First-principles data

Mn2Se5ThTl2 (space group #12), transition: Néel
functional: r2SCAN linear response
Weiss constant θ from linear-response J_ij: -299 K
energy width of the spin-wave dispersion from a linear-response (LR) calculation: 32 meV
magnon velocity from linear response: 14.9 km s⁻¹

NiAs-type CuSn, at 6 GPa
functional: vdW-DF-cx
frequency of the lowest Γ-point optical mode (negative values denote imaginary frequencies): 129.8 cm^-1

ZnIn2O2Cl4 (space group C2/m)
functional: vdW-DF-cx
enthalpy of formation: -1.41 eV/atom

Mo
functional: DFT-PBEsol
remark: doubtful
dimensionless electron–phonon coupling λ_el-ph: 0.430
measured: electron–phonon coupling constant = 0.41 (bcc, by McMillan's formula, Coulomb pseudopotential taken as 0.13)